Calculations on Cd substituting for In (site 2 of 3) in MgLa2Zn3In4 (space group C222) (1 in 12) with HSE06 yield a substitution energy E_sub of 0.26 eV.

With r2SCAN, we obtain for As_Fe in L21 Fe2MnSi (site fraction 1/16) (remark: doubtful: the cells may be in different spin or electronic states, so their differences needn't come from the stated change) a substitution energy E_sub of 1.77 eV.

With MACE-MPA-0+D3(BJ) (machine-learned potential), we obtain for I_Se in Zr3S5Se (space group P1, #1) (site fraction 1/4) a substitution energy E_sub of -0.35 eV.

With r2SCAN, we obtain for Ti_Zr in ordered Hf0.5Zr0.5Ir3 (space group P4/mmm, #123) (site fraction 1/4) a substitution energy E_sub of 0.20 eV.

Calculations on Sn_As in H6AsNO4 (space group I-42d, #122) (site fraction 1/4) with PBEsol (remark: doubtful: it relaxed to a cell whose proportions differ from the given one's by over 8%) yield a substitution energy E_sub of 2.36 eV.

Calculations on Hg_Al (11-fold site) in Al13Ba7 (space group P-3m1, #164) (site fraction 1/26) with HSE06 yield a substitution energy E_sub of -0.13 eV.

Calculations on Ag_Zn in Al3ZnRu2 (space group P4/mmm, #123) (site fraction 1/4) with rMS-RPBEl (remark: doubtful: it includes the strain energy of another functional's geometry) yield a substitution energy E_sub of 0.06 eV.

Calculations on Cd substituting for Ga in GaAl3Sb4 (space group P3m1) (1 in 4) with HSE06 yield a substitution energy E_sub of 0.90 eV.

Calculations on Pt_Rh (site 2 of 2) in RhSi3As2 (space group P1, #1) (site fraction 1/6) with HSE06 yield a substitution energy E_sub of 0.60 eV.

With optB88-vdW, we obtain for Se_Te (4-fold site) in Ir3Te8 (space group R-3, #148) (site fraction 1/32) (remark: doubtful: it includes the strain energy of another functional's geometry) a substitution energy E_sub of 0.08 eV.